Simulation summary

Calculations on NiCu<sub>2</sub>TeO<sub>6</sub> (space group I2<sub>1</sub>2<sub>1</sub>2<sub>1</sub>) with HSE yield a sizes of the largest moments within atomic spheres (Ni) of 1.70 μB and a sizes of the largest moments within atomic spheres (Cu) of 0.76 μB.

Calculations on CoLa<sub>2</sub>CaO<sub>6</sub> (space group P2<sub>1</sub>/c) with HSE yield a sizes of the largest moments within atomic spheres (Co) of 1.02 μB.